[r²SCAN+rVV10] monoclinic Zr₂MoO₇ (space group P2₁): unit cell volume (Z = 2) = 265.4 Å³, volume per atom = 13.27 Å³
[DFT (PBEsol)] monoclinic ordered Pd₂Al₁.₅Ga₁.₅ (space group P2/c): unit cell volume = 317.2 Å³, number of atoms in the cell = 20, volume per atom = 15.86 Å³